DFT results

compound; space group; functional; result
inverse perovskite Ti3InN; -; LDA; "cell volume (Z = 1) 69.62 Å³; volume per atom 13.92 Å³"
Nb2W4PtAl; Pm, no. 6; PBEsol; cell volume (Z = 1) 126.7 Å³
2H-silver nickelate; P63/mmc, no. 194; r2SCAN; "cell volume 90.48 Å³; number of formula units Z 2; volume per atom 11.31 Å³"
CaZrSe2; P63/mmc, no. 194; r2SCAN; "cell volume 181.4 Å³; number of formula units Z 2; volume per atom 22.68 Å³"
K2Ag2GeSe4; P2/c; r2SCAN+rVV10; cell volume (18 atoms) 473.6 Å³
Rb2Ag4Mn2O5; P21/c; PBE+U; "cell volume 459.4 Å³; number of atoms in the cell 26"
Ge6SiO8; P63mc; PBEsol; "cell volume (Z = 2) 477.1 Å³; volume per atom 15.90 Å³"
Si4Se5SO2; C2; r2SCAN; "cell volume 556.4 Å³; number of formula units Z 2"
HfZrGe2O8; C222, no. 21; SevenNet-0+D3(BJ) (machine-learned potential); "cell volume 303.6 Å³; number of formula units Z 2"
ordered GaP0.25As0.75; R3m, no. 160; GFN1-xTB (tight binding); "cell volume (hexagonal axes) 566.4 Å³; number of atoms in the cell 24"
TiNbCo2Al10; I4/mmm, no. 139; PBEsol; "cell volume 421.3 Å³; number of formula units Z 2"
SiGe5P8; Pm, no. 6; PBEsol; "cell volume 311.0 Å³; number of formula units Z 1"
Mg2HfTiN4; P2/m, no. 10; r2SCAN; "cell volume 83.75 Å³; number of formula units Z 1; volume per atom 10.47 Å³"
TiGeO4; Cmmm, no. 65; LDA; "cell volume 116.5 Å³; number of atoms in the cell 12"
Ru2InGa3; C2, no. 5; r2SCAN; "cell volume 181.8 Å³; number of formula units Z 2"
SrNiF6; R-3m, no. 166; PBEsol; "cell volume (hexagonal axes) 290.0 Å³; number of formula units Z 3; volume per atom 12.08 Å³"
BaCrF6; R-3, no. 148; HSE06; "cell volume (hexagonal axes, Z = 3) 457.7 Å³; volume per atom 19.07 Å³"
TaNi2; I4/mmm, no. 139; PBE; cell volume (Z = 2) 79.63 Å³
LaFeNi2; R-3m, no. 166; r2SCAN; "cell volume (hexagonal axes, Z = 3) 214.1 Å³; volume per atom 17.84 Å³"
ordered Ba0.5Sr0.5TiO3; Cm, no. 8; MACE-MPA-0 (machine-learned potential); "cell volume (20 atoms) 258.0 Å³; volume per atom 12.90 Å³"
alpha-aluminum; -; AM05; "cell volume 64.32 Å³; number of atoms in the cell 4"
BiSbS3; Cm, no. 8; PET-OMAD-S+D3(BJ) (machine-learned potential); "cell volume 445.5 Å³; number of formula units Z 4"
Mg2Zn2SnSiO8; C2/m, no. 12; SevenNet-0 (machine-learned potential); "cell volume 312.8 Å³; number of formula units Z 2"
PbO (lead(II) oxide); Fm-3m, no. 225; LDA; "cell volume 134.4 Å³; number of formula units Z 4; volume per atom 16.80 Å³"
chalcopyrite ZnGeAs2; I-42d; r2SCANh; cell volume (16 atoms) 358.5 Å³
Cd3HgTe4; P-43m, no. 215; PBEsol; "cell volume 272.1 Å³; number of formula units Z 1"
BaLi4P2; R-3m, no. 166; PET-OMat-S (machine-learned potential); "cell volume (hexagonal axes) 405.5 Å³; number of atoms in the cell 21"
HgZn4Te5; I-4, no. 82; PET-OMAD-S (machine-learned potential); "cell volume 583.7 Å³; number of formula units Z 2; volume per atom 29.19 Å³"
YbGa2; P63/mmc, no. 194; r2SCAN; cell volume (6 atoms) 120.5 Å³
Ir3Au; Cmmm, no. 65; r2SCAN; "cell volume 119.3 Å³; number of atoms in the cell 8"
MgGaF6; Fm-3m, no. 225; r2SCAN; "cell volume (Z = 4) 452.8 Å³; volume per atom 14.15 Å³"
ordered In0.2Al0.8As0.2P0.2Sb0.6; P1, no. 1; MS1; "cell volume 271.7 Å³; number of atoms in the cell 10; volume per atom 27.17 Å³"